Computed values

With r2SCAN, we obtain for Mo2CrSi (Ama2) a states at the Fermi level of 0.48 per eV per atom.

With r2SCAN, we obtain for Sr2Ag3In4Ga (P-4m2) a states at the Fermi level of 0.42 per eV per atom.

Calculations on Pr6Fe13Ag (I4/mcm) with r2SCAN yield a states at the Fermi level of 0.84 per eV per atom.

With r2SCAN, we obtain for Sc2Ir4GaSi3 (P-4m2) a states at the Fermi level of 0.59 per eV per atom.

Calculations on SiBiP (Cc) with r2SCAN+rVV10 yield a states at the Fermi level of 0.14 per eV per atom.

With r2SCAN, we obtain for NiPt2 (Cmcm) a states at the Fermi level of 0.97 per eV per atom.